DFT results

| compound | symmetry | system | experiment | method | remark | result |
|---|---|---|---|---|---|---|
| NbTaMgBa3O9 | P3m1, no. 156 | temp. 600 K | - | r2SCAN meta-GGA | - | 50% thermal conductivity accumulation frequency at 100 nm grain size 78 cm-1; 90% thermal conductivity accumulation frequency at 100 nm grain size 338 cm-1 |
| Al2Co2YB | P4/mmm, no. 123 | - | - | r2SCAN meta-GGA | - | incompressibility 136 GPa |
| C12H12N2Te2 | P-1 | at 2 GPa | - | r2SCAN+D3(BJ)-ATM+SOC | - | calculated bandgap 1.4 eV |
| P2H | C2/m | - | P4H2 (phase not stated): formation enthalpy 28.84 kJ/mol (298 K) | r2SCAN+rVV10 | - | E_form 0.0 eV atom⁻¹ |
| niobium(IV) fluoride | I4/mmm, no. 139 | (001) in-plane biaxial strain of +2% | - | DFT-LDA | - | volume 12 A^3/atom |
| CaCs2H4 | I4/mmm, no. 139 | - | - | r2SCAN meta-GGA | - | average vibrational frequency of the cesium atoms 54 cm-1; average vibrational frequency of the calcium atoms 166 cm-1; average vibrational frequency of the hydrogen atoms 677 cm-1 |
| Cu15TiMo8O32 | P1 | - | - | r2SCAN meta-GGA | the magnetic order is undecided | highest magnetic moment on any atom 0.37 μ_B; magnetic polarization J 0.02 T; FM stabilisation energy against the most favourable competing order 0.0 meV per magnetic atom |
| CsLi2BiBr6 | R-3 | +0.5% biaxial strain in the (10-10) plane | - | HSE03 | - | calculated bandgap 4.0 eV |
| Y3ZnIn2Al3 | P-62m | - | - | optPBE-vdW | - | volume 23 A^3/atom |
| SnSi2S6 | C2/c, no. 15 | temp. 300 K | - | r2SCAN meta-GGA | - | force from third-order IFCs as % of that from second-order IFCs at classical thermal displacements 16; percentage share of four-phonon interactions in the scattering of heat-conducting phonons 15; percentage contribution of tunneling to thermal conductivity 5 |
| Zn2SiS4 | I-42m, no. 121 | - | - | r2SCAN meta-GGA | - | avg. Bader vol. (Zn) 13.1 Å³; avg. Bader vol. (Si) 5.7 Å³; avg. Bader vol. (S) 28.2 Å³ |
| ordered Si1.5Ge0.5C | C222, no. 21 | - | - | PET-OMAD-S (machine-learned potential) | - | incompressibility 146 GPa |
| Y11Ni4In9 | Cmmm | (010) surface, ending in 2 In over 2 Y | - | r2SCAN meta-GGA | - | half the trace of the surface stress tensor (tensile positive) 0.5 N/m |
| Cu2PbO3 | Cmmm, no. 65 | lattice fixed to that of BaCu2O3 | - | HSE06 hybrid DFT | - | electronic density of states near the Fermi level (within about 0.2 eV) 0.226 states/eV per atom |
| BaCaZr2O6 | Imm2 | electrons | - | r2SCAN+SOC | - | maximum PF/τ at 300 K with a Seebeck coefficient of at least 100 μV/K in magnitude 14 ×10¹⁰ W/(m K² s) |
| InxAl1−xP (x = 0.4375)/AlxGa1−xAs (x = 0.9375) heterojunction, strained to AlAs0.5625P0.4375 (110) | - | - | - | HSE06+SOC | - | valence band step from Al0.9375Ga0.0625As to In0.4375Al0.5625P -0.300 eV; calculated Eg(In0.4375Al0.5625P) 2.042 eV; calculated Eg(Al0.9375Ga0.0625As) 1.790 eV |
| SrCaAgBi | F-43m | - | - | r2SCAN+rVV10 | - | electron occupation of the 4d subshell per silver atom 9.9; barycentre of the filled part of the Ag 4d band referenced to the valence band edge Ev -5.03 eV; electron occupation of the 6s subshell per bismuth atom 1.8; barycentre of the filled part of the Bi 6s band referenced to the valence band edge Ev -11.16 eV; electron occupation of the 6p subshell per bismuth atom 4.7; barycentre of the filled part of the Bi 6p band referenced to the valence band edge Ev -2.60 eV |
| SnS2 | R-3m | N on S's site, site 6c at 0 0 0.14 | - | r2SCAN+rVV10 with HSE06 band edges | - | N_unpaired (q = +2) 1; N_unpaired (q = +1) 0.00; N_unpaired (q = 0) 1; N_unpaired (q = -1) 0.00 |
| MnVTiN | I4mm, no. 107 | - | - | r2SCAN meta-GGA | - | g(EF) 0.45 per eV per atom |
| Cu2VZrSi4 | P4mm, no. 99 | - | - | HSE06 hybrid DFT | - | E_form -0.4 eV atom⁻¹ |
| TaNb5 | Cmmm | - | - | r2SCAN meta-GGA | - | 5d-projected local density of states at the Fermi level per eV per tantalum atom 1.20; 4d-projected local density of states at the Fermi level per eV per niobium atom 1.21 |
| CsNa2Cl3·2H2O | C2/c, no. 15 | electron transport | - | HSE06+SOC | - | Seebeck coefficient at 900 K and a carrier concentration of 1e+18 cm⁻³ -525 uV/K; Seebeck coefficient at 900 K and a carrier concentration of 1e+19 cm⁻³ -329 uV/K; Seebeck coefficient at 900 K and a carrier concentration of 1e+20 cm⁻³ -148 uV/K |
| CuInGa3 | P21/m | (010) surface, 7.8 Å film | - | HSE06 hybrid DFT | - | electronic density of states near the Fermi level (within about 0.2 eV) 0.317 states/eV per atom |
| Sr3CrB3O9 | R-3, no. 148 | - | - | r2SCAN+U | - | modulus of rigidity (G) 54.2 GPa; E 138 GPa; Poisson's coefficient ν 0.27; D_calc 4.38 g cm⁻³; bulk modulus under hydrostatic loading 99.6 GPa; AU 0.39 |
| CdNa2SbH | P4/mmm, no. 123 | - | - | DFT-LDA | - | volume 18 A^3/atom |
| Ba3La2(CO3)5F2 | C2/m | - | - | r2SCAN meta-GGA | - | mean polar LO phonon energy 44 meV |
| GaPt6Fe5 | Immm, no. 71 | - | - | r2SCAN+SOC | - | spin part of the magnetisation 1.26 T |
| ordered Sr0.5Ca0.5Zn | Amm2, no. 38 | - | - | r2SCAN meta-GGA | - | elastic stiffness constant C11 54.9 GPa; elastic stiffness constant C12 25.1 GPa; elastic stiffness constant C13 23.4 GPa; elastic stiffness constant C22 35.3 GPa; elastic stiffness constant C23 25.0 GPa; elastic stiffness constant C33 33.7 GPa |
| Ga3Mo2Sc4C3 | C2/c, no. 15 | - | - | r2SCAN meta-GGA | - | 3d-projected local density of states at the Fermi level per eV per scandium atom 0.42; 4d-projected local density of states at the Fermi level per eV per molybdenum atom 0.75; 4s-projected local density of states at the Fermi level per eV per gallium atom 0.033; 4p-projected local density of states at the Fermi level per eV per gallium atom 0.23; 2p-projected local density of states at the Fermi level per eV per carbon atom 0.13 |
| GaGdGe | P3m1, no. 156 | - | - | r2SCAN meta-GGA | - | average formation energy E_f for a vacancy set 0.68 eV |
| ordered Mg0.25Hg0.75Te | P-43m, no. 215 | - | - | r2SCAN+rVV10 | - | ratio of bulk modulus to shear modulus 3.19; speed of sound (longitudinal) 2.94 km/s; transverse sound velocity 1.38 km/s; average elastic wave velocity vm 1.56 km/s; Debye temperature (ΘD) 142 K; glass limit of κ_lat 0.30 W/m-K |
| TaZr3N2 | Cmcm, no. 63 | - | - | r2SCAN meta-GGA | - | avg. Bader vol. (Zr) 15.6 Å³; avg. Bader vol. (Ta) 22.3 Å³; avg. Bader vol. (N) 11.5 Å³ |